Crystal, Symmetry, System, Functional, Remark, Result
monoclinic BiSbTe₃, P2/m, -, AK13, doubtful, mean electronic relative permittivity 25.08; long-wavelength refractive index (mean over directions) 5.008
orthorhombic BeZn₃S₂Se₂, Cmm2, -, AM05, -, mean electronic relative permittivity 6.316; long-wavelength refractive index (mean over directions) 2.513
monoclinic ordered YAgTe₀.₅S₀.₅Se, Cm, -, r2SCAN, doubtful, mean electronic relative permittivity 8.208; long-wavelength refractive index (mean over directions) 2.865
H4PbNCl3, R3, at 4 GPa, LDA, doubtful, mean electronic relative permittivity 3.951; long-wavelength refractive index (mean over directions) 1.988; birefringence (extraordinary less ordinary index) 0.122
AlInF4, C2/c, -, r2SCAN, -, mean electronic relative permittivity 3.297; long-wavelength refractive index (mean over directions) 1.816
rhombohedral RbClF₂, R-3m, in the CsClF₂ lattice, LDA, -, mean electronic relative permittivity 1.939; long-wavelength refractive index (mean over directions) 1.392; birefringence (extraordinary less ordinary index) 0.207
tetragonal MgAl₂S₄, P-42m, -, AM05, -, mean electronic relative permittivity 4.523; long-wavelength refractive index (mean over directions) 2.127; birefringence (extraordinary less ordinary index) -0.088
monoclinic Mg₂Cd₂Hg₂Te₃S₃, C2, -, r2SCAN, doubtful, mean electronic relative permittivity 6.913; long-wavelength refractive index (mean over directions) 2.629
tetragonal Ag₂CuPS₄, I-4, -, PBEsol, doubtful, mean electronic relative permittivity 9.053; long-wavelength refractive index (mean over directions) 3.009
monoclinic Sc₂SnSiO₇, Cm, in the Sc₂SnGeO₇ lattice, HLE16, -, mean electronic relative permittivity 3.418; long-wavelength refractive index (mean over directions) 1.849
tetragonal KBaSb, P4/nmm, -, PBEsol, doubtful, mean electronic relative permittivity 6.858; long-wavelength refractive index (mean over directions) 2.619
monoclinic K₂HfCl₂I₄, C2/m, -2.4% strain applied along the [001] axis, r2SCAN, -, mean electronic relative permittivity 3.530; long-wavelength refractive index (mean over directions) 1.879
monoclinic Sc₂InYN₄, C2/m, -, PBEsol, doubtful, mean electronic relative permittivity 9.711; long-wavelength refractive index (mean over directions) 3.116
monoclinic ordered Mg₀.₅Cd₀.₅SnO₃, Pm, -, AK13, -, mean electronic relative permittivity 3.258; long-wavelength refractive index (mean over directions) 1.805
ScCuSe2, P-421m, -, GAM, doubtful, mean electronic relative permittivity 11.66; long-wavelength refractive index (mean over directions) 3.415
rhombohedral BiAlF₆, R-3, -, GAM, -, mean electronic relative permittivity 2.439; long-wavelength refractive index (mean over directions) 1.562; birefringence (extraordinary less ordinary index) 0.007